DFT results

| crystal | symmetry | functional | remark | result |
|---|---|---|---|---|
| La4Te3 | I-43d, #220 | r²SCAN+rVV10 | - | intermediate-to-maximum principal plasma frequency ratio 1; fraction of incident solar radiation absorbed by a flat surface 43 %; light transmittance τv of a layer of thickness 10 nm under daylight illumination 65 %; quasi-static Q_LSPR (−ε1/ε2) at 633 nm 1.24; reflectance at 633 nm 68 %; reflectivity difference ΔR between polarisations at λ = 633 nm 0 points |
| BiIn4As3 | P-43m, #215 | r²SCAN+rVV10 | only rough, in a semimetal | intermediate-to-maximum principal plasma frequency ratio 1 |